DFT results

Ag3Au5Sn [Imm2] by DFT (r2SCAN) (remark: doubtful: the k-mesh, or the interpolation on it, may be too coarse) → unit cell dimension a 4.018 Å, lattice parameter b 9.023 Å, lattice parameter c 8.970 Å
Rb2K2AgAuP2 [Pm], 2:2 superlattice by DFT (PBEsol) → formation energy per atom -0.4 eV per atom
Tl2HfO3 [P2_1/m] by r2SCAN+rVV10 shifted to the HSE06 gap → refractive index na at 589 nm 2.43, refractive index n for 589 nm light polarised normal to (001) 2.95, refractive index nb at 589 nm 3.35
Mg6AuGa [I4/mmm] by DFT (r2SCAN) → interband contribution to ε2 at 0.5 eV 125, interband contribution to ε2 at 0.75 eV 76, interband contribution to ε2 at 1 eV 66, interband contribution to ε2 at 1.25 eV 45, interband contribution to ε2 at 1.5 eV 32, interband contribution to ε2 at 2 eV 14
BaSn(SO4)2 [P-3] by DFT (r2SCAN) (remark: has imaginary modes) → electronic part of the relative permittivity (εel) 2.98, refractive index n 1.73, n_max − n_min 0.029, below-bandgap Fresnel reflectance 0.071, electronic polarizability volume 18.1 Å³ per formula unit, highest polar longitudinal optical phonon frequency 1170 cm-1
BaLaNi4Si2 [P-6m2] by DFT (r2SCAN) → La NQCC (absolute value) 87.4 MHz, highest NQR transition frequency for La 18.7 MHz, electric field gradient Vzz at Si 4.07 ×10²¹ V/m², η of the EFG at Si 0.00
Ca2TaN3 [Cmc2_1], evaluated at temperature T = 600 K by DFT (r2SCAN) → phonon frequency below which 50% of the heat is carried for a grain size of 100 nm 80 cm-1, phonon frequency below which 90% of the heat is carried for a grain size of 100 nm 217 cm-1
La7Pd3 [P6_3mc] by DFT (r2SCAN) → bulk modulus 43 GPa
Mg(0001)/anti-rutile-structured Ti2N(111) interface by r2SCAN+rVV10 → work of separation W_sep 1.85 J/m2, work of adhesion Wad (at most 2γ_metal) 1.33 J/m2, θc 0 °, film–substrate separation 2.29 Å
VWCN [P3m1], +1.6% uniaxial strain along [11-20], other dimensions held by hybrid DFT (HSE06) → calculated VBM–CBM gap 0.0 eV
Ga4N3Sb [Pm] by DFT-LDA → average volume per atom 15 Å^3/atom
C3H9SBr [P2_1/m] by r2SCAN+rVV10 shifted to the HSE06 gap → refractive index at 589 nm at 36° to the c axis 1.70, refractive index nb at 589 nm 1.75, real part of the refractive index at 589 nm with the electric field 33° off the a axis 1.76
K3Na2GaBr6 [C2/m] by r2SCAN+rVV10 → average volume per atom 31 Å^3/atom
baddeleyite (ZrO2), C-for-O substitution (C_O), 4e site (0.43, 0.17, 0.66) by DD-RSH-CAM → (+3/+4) charge transition level above the VBM 3.22 eV, (+3/+4) charge transition level below the CBM 3.06 eV, (−2/−1) charge transition level above the VBM 4.03 eV, (−2/−1) charge transition level below the CBM 2.24 eV
MgRhTeO6 [P-31c] by DFT (r2SCAN) → density of states at the Fermi level 0.34 per eV per atom
scheelite SrWO4 by DFT-LDA → unit cell dimension a 5.338 Å, lattice parameter c 11.576 Å; vs experiment: a = 5.411, c = 11.924 Å (tetragonal)
junction between InxAl1−xSb (x = 0.875) and InxGa1−xSb (x = 0.75), strained to In0.875Al0.125Sb (001) by HSE06+SOC (remark: a layer has next to no gap) → conduction band offset of the second layer with respect to the first layer -0.233 eV, valence band offset of the first layer with respect to the second layer -0.084 eV, calculated band gap of the first layer 0.305 eV, calculated band gap of the second layer -0.011 eV
ordered Hf0.5Zr4.5In [P4/mmm] by DFT (r2SCAN) → ρ_calc 7.50 g/cm3, energy relative to competing phases 30 meV/atom, energy of cohesion 5.37 eV per atom, electronic DOS g(EF) 0.86 per eV per atom
InGa3P2Sb2 [P-4m2], (001) biaxial strain, ε = -1% by hybrid DFT (HSE06) → calculated VBM–CBM gap 0.8 eV
FeSnRuO6(110) [P4_2nm], terminated by 3 O, with Fe2Sn2Ru2O6 beneath by DFT (r2SCAN) → mean of the two principal surface stresses (tension positive) 2.0 N/m
TiV3NiZn [I4/mmm] by HSEsol (remark: doubtful: the cell and its end members may not have kept one structure) → alloy formation enthalpy from the P4/mmm parent compounds Ti4NiZn and V4NiZn 62.31 meV/atom
Nb12IrAu3 [Pmmm] by DFT (r2SCAN) → unscreened plasma energy of the conduction electrons 2.69 eV, minimum unscreened ħω_p over polarizations 2.60 eV, lowest plasmon energy 15.24 eV, LSPR quality factor −ε′/ε″ (λ = 633 nm) 0.22, opaque-surface solar absorptance α_sol 32 %, VLT (10 nm film) 12 %
AgAu12Al6 [R-3] by DFT (r2SCAN) → L* value 87, color coordinate a* 0.00, CIELAB b* 3, chroma in the CIE L*a*b* colour space 3
Rb2Li2SiO4 [P-1] by DFT (r2SCAN) → K/G 1.98, longitudinal wave speed cL 4.90 km/s, transverse sound velocity 2.70 km/s, average speed of sound 3.00 km/s, Debye temperature 369 K, κ_min 0.98 W/mK
KAm2Br6 [P-31m] by r2SCAN+rVV10 → absolute local spin moment on Am including SOC 6.07 μ_B, total spin magnetic moment with spin-orbit coupling 12.71 μB per formula unit
Sr2Ga3Al4Sn [P-4m2] by DFT (r2SCAN) → real relative permittivity (n² − k²) at 633 nm 5.7, dielectric loss factor ε″ at 633 nm wavelength 29
FeGa2VO6 [C2/c] by r2SCAN+U → modulus of rigidity 68.8 GPa, Young's modulus 182 GPa, Poisson's ratio ν 0.32, ρ_calc 5.18 g/cm3, K 170 GPa, elastic anisotropy (universal index) 0.31
LaBiO4 [C2/c], Fe-for-Bi substitution (Fe_Bi) by hybrid DFT (HSE06) (remark: further charges may be stable) → (0/+2) charge transition level above the VBM 1.30 eV, (0/+2) charge transition level below the CBM 1.16 eV, (−3/0) charge transition level above the VBM 2.28 eV, (−3/0) charge transition level below the CBM 0.17 eV
NiCu [P-6m2] by r2SCAN+SOC → Ni orbital moment for magnetization along the c axis 0.046 μ_B, orbital moment per Ni atom (M ∥ a) 0.036 μ_B
PdNiIn4 [Fmmm], neutral Ni self-interstitial (Ni_i), 24-atom supercell by r2SCAN+rVV10 → average DOS within approximately ±0.4 eV of the Fermi level 0.417 states/eV per atom
LaAl5 [P6/mmm] by DFT (r2SCAN) → ρ_calc 3.79 g/cm3, energy relative to competing phases 36 meV/atom, energy of cohesion 3.93 eV per atom, electronic DOS g(EF) 0.49 per eV per atom
TlWBr3Cl3 [Cm] by r2SCAN+U+rVV10 shifted to the HSE06 gap → long-wavelength index of refraction 2.31, electronic part of the relative permittivity (εel) 5.32, refractive index at 589 nm 2.62, long-wavelength birefringence 0.168, birefringence Δn at 589 nm 0.916, photon energy hν at the 1 per micron onset of direct absorption 1.49 eV